intermetallic PdPt2Sn4 (space group C2/m)
functional: r2SCAN
bare conduction-electron plasma energy E_p: 5.41 eV
minimum unscreened plasma energy over polarizations: 4.08 eV
lowest plasmon energy: 14.92 eV
quasi-static Q_LSPR (−ε_1/ε_2) at 633 nm: 0.26
absorptance averaged over the solar spectrum in the opaque limit: 35 %
fraction of daylight transmitted by a 10-nm-thick film: 22 %

yttrium tin telluride (Y4SnTe3) (space group I4/mmm)
functional: r2SCAN+rVV10
bare conduction-electron plasma energy E_p: 4.15 eV
minimum unscreened plasma energy over polarizations: 3.78 eV
lowest plasmon energy: 15.80 eV
absorptance averaged over the solar spectrum in the opaque limit: 59 %
fraction of daylight transmitted by a 10-nm-thick film: 45 %
bandwidth of hyperbolic dispersion: 0.00 eV

intermetallic Mg6RhAu5 (space group Cmmm)
functional: r2SCAN
bare conduction-electron plasma energy E_p: 7.16 eV
minimum unscreened plasma energy over polarizations: 6.79 eV
quasi-static Q_LSPR (−ε_1/ε_2) at 633 nm: 1.1
absorptance averaged over the solar spectrum in the opaque limit: 20 %
fraction of daylight transmitted by a 10-nm-thick film: 24 %
bandwidth of hyperbolic dispersion: 0.00 eV

intermetallic Sc2ZrPt3 (space group Cmmm)
functional: r2SCAN
bare conduction-electron plasma energy E_p: 6.30 eV
minimum unscreened plasma energy over polarizations: 5.78 eV
lowest plasmon energy: 2.60 eV
extent of the optically clear region above the plasmon energy: 0.00 eV
quasi-static Q_LSPR (−ε_1/ε_2) at 633 nm: 0.83
absorptance averaged over the solar spectrum in the opaque limit: 35 %